DFT results

| Compound | Functional | Adhesion energy [meV Å⁻²] | d_interlayer [angstrom] | Interface dipole Δ [eV] |
|---|---|---|---|---|
| monolayer PtSeTe stacked on monolayer HfNI | r2SCAN+rVV10 | 14.31 | 3.88 | 0.103 |
| MoSSe on ZrSe2 | r2SCAN+rVV10 | 15.76 | 3.452 | -0.092 |
| HfS2 on TeO2 | r2SCAN+rVV10 | 14.48 | 3.049 | 0.047 |
| GeI2 on PtSTe | r2SCAN+rVV10 | 11.9 | 3.86 | -0.0355 |